Simulation summary

trigonal GaGeP in P3m1, +3% shear strain between [0001] and [11-20] by DFT-PBEsol → frequency of the lowest Γ-point optical mode (negative values denote imaginary frequencies) 59.90 cm^-1
double perovskite Cs<sub>2</sub>F<sub>6</sub>InNa by revPBE0 → frequency of the lowest Γ-point optical mode (negative values denote imaginary frequencies) 64.91 cm^-1